Simulation summary

Calculations on orthorhombic molybdenum monoboride with r²SCAN+rVV10 yield a unit cell volume of 82.00 Å³ and a number of formula units Z of 4.
With DFT (PBEsol), we obtain for InAl3As2Sb2 (R3m, #160) a unit cell volume (hexagonal axes) of 654.8 Å³ and a number of atoms in the cell of 24.
With WC, we obtain for TaMo2N3 (P-62m, #189) a unit cell volume of 61.58 Å³ and a number of atoms in the cell of 6.
With DFT (PBEsol), we obtain for Zn4SSe3 (Cm) a unit cell volume (16 atoms) of 344.9 Å³.
With DFT (r2SCAN), we obtain for LiFeBr4 (I-4) a unit cell volume (12 atoms) of 379.9 Å³ and a volume per atom of 31.66 Å³.
With SevenNet-0 (machine-learned potential), we obtain for Ca2SiTe4 (I-42m) a unit cell volume (Z = 2) of 583.6 Å³.
Calculations on SnCd6S3Te4 (Imm2, #44) with PET-MAD-S 1.6 (machine-learned potential) yield a unit cell volume of 744.1 Å³ and a number of formula units Z of 2.
With SOGGA, we obtain for CoAuAl (F-43m, #216) (remark: not the ground state) a unit cell volume (12 atoms) of 197.8 Å³.
With r²SCAN+rVV10, we obtain for K2Ni3Se4 (Fddd, #70) a unit cell volume (Z = 8) of 1620 Å³.
With DFT (r2SCAN), we obtain for copper(II) selenide (CuSe) (P-3m1, #164) a unit cell volume (8 atoms) of 157.6 Å³.
Calculations on CsLa3O5 (Pnma) with hybrid DFT (HSE06) yield a unit cell volume of 768.6 Å³ and a number of atoms in the cell of 36.
Calculations on tungsten disulfide (WS2) (P63/mmc, #194) with MACE-MPA-0+D3(BJ) (machine-learned potential) yield a unit cell volume (6 atoms) of 107.6 Å³.
With DFT (PBEsol), we obtain for calcite-type ScBO3 (R-3c) a unit cell volume (hexagonal axes, 30 atoms) of 299.3 Å³.
With DFT (r2SCAN), we obtain for NiV2Si2 (P4/mbm, #127) a unit cell volume (10 atoms) of 124.4 Å³.
With DFT-LDA, we obtain for ordered GaP0.5Sb0.5 (P-4m2, #115) a unit cell volume (4 atoms) of 94.47 Å³.
Calculations on InAlSe2 (C2/m, #12) with SevenNet-0 (machine-learned potential) yield a unit cell volume of 504.4 Å³ and a number of formula units Z of 4.
Calculations on TiFe2Pd8 (C2/m, #12) with DFT (r2SCAN) yield a unit cell volume of 319.9 Å³ and a number of atoms in the cell of 22.
Calculations on MoPd7 (I4/mmm, #139) with GFN1-xTB (tight binding) yield a unit cell volume of 257.3 Å³ and a number of formula units Z of 2.
With PET-OMat-S (machine-learned potential), we obtain for ordered Sn1.5Si1.5N4 (R3, #146) a unit cell volume (hexagonal axes) of 523.5 Å³ and a number of atoms in the cell of 42.
With DFT (r2SCAN), we obtain for Ag2GaAl2 (P-3m1) a unit cell volume (5 atoms) of 83.45 Å³.
Calculations on In4Al2P3Sb3 (P3m1, #156) with PBE+D3 yield a unit cell volume of 346.0 Å³ and a number of atoms in the cell of 12.
Calculations on TiMoCo6Al4 (I4/mmm, #139) with DFT (r2SCAN) yield a unit cell volume (24 atoms) of 281.9 Å³.
With DFT (PBEsol), we obtain for Sn8Ge3Pb5 (Pm, #6) a unit cell volume of 546.8 Å³ and a number of formula units Z of 1.
Calculations on GeTa2O7 (Cm, #8) with r²SCAN+rVV10 yield a unit cell volume (60 atoms) of 776.4 Å³ and a volume per atom of 12.94 Å³.
With r²SCAN+D4, we obtain for Y2Hg9Ge4F24 (P-1, #2) a unit cell volume of 627.1 Å³, a number of formula units Z of 1 and a volume per atom of 16.08 Å³.
With DFT (r2SCAN), we obtain for NiRhPtZn (F-43m) a unit cell volume (16 atoms) of 212.0 Å³.
Calculations on CdI2-type hafnium disulfide with rev-vdW-DF2 yield a unit cell volume of 65.86 Å³ and a number of formula units Z of 1.
With PBE+U, we obtain for Cs2Na2VO4 (C2/m) a unit cell volume (Z = 4) of 675.0 Å³ and a volume per atom of 18.75 Å³.
Calculations on YAuTe2 (Cm, #8) with r²SCAN+rVV10 yield a unit cell volume (16 atoms) of 477.6 Å³.
Calculations on B5N2P2As (R3m, #160) with DFT (PBEsol) yield a unit cell volume (hexagonal axes) of 289.7 Å³, a number of atoms in the cell of 30 and a volume per atom of 9.655 Å³.
With SevenNet-0 (machine-learned potential), we obtain for MgZn2O3 (P3m1, #156) a unit cell volume of 148.1 Å³ and a number of formula units Z of 2.
Calculations on NiWP2 (P63/mmc, #194) with DFT (r2SCAN) yield a unit cell volume of 107.4 Å³ and a number of atoms in the cell of 8.